DFT results

Compound; Symmetry; System; Theory; Remark; Result
Tl₂FePu₃O₁₂; C2/m; -; DFT (r2SCAN); -; "nearest neighbours (Pu–O) 1.88 Å; nearest neighbours (Fe–O) 1.90 Å; nearest neighbours (Tl–O) 2.79 Å"
CsAlO2; Fd-3m; -; r2SCANh; -; "calculated least direct gap 6.25 eV; density 4.78 g/cm³; energy above competing phases -164 meV/atom"
BaSrBi₂O₆; P2₁; -; DFT (r2SCAN); -; "rms displacement at 298 K (Ba, a) 0.099 Å; rms displacement at 298 K (Ba, b) 0.102 Å; rms displacement at 298 K (Ba, c) 0.099 Å; rms displacement at 298 K (Sr, a) 0.095 Å; rms displacement at 298 K (Sr, b) 0.093 Å; rms displacement at 298 K (Sr, c) 0.103 Å"
V₂H contact to GaN(0001); -; -; DFT (r2SCAN); -; interface energy -0.15 J/m²
Au2GeSSe2; Imm2; -; PET-MAD-S 1.6 (machine-learned potential); -; bulk modulus 47 GPa
HfTi₄C₅; R3̄m; +3% uniaxial strain along [11-20], other dimensions held; PET-OMat-S (machine-learned potential); -; "energy relative to the unstrained cell 13.12 meV/atom; uniaxial stress, positive in tension 12.86 GPa"
YAgAu; Cmcm; -; DFT (r2SCAN); -; "colour CIELAB (L*) 77; colour CIELAB (a*) 2; colour CIELAB (b*) 2; colour CIELAB (C*) 3"
P6₃/mmc Tm(101̄0) contact to Fm3̄m CaS(100); -; -; r2SCAN+rVV10 with HSE06 band edges; "this method failed a lab check: a barrier's change between two metals on one substrate; 4f levels left out"; "electron barrier 0.225 eV; hole barrier 3.17 eV"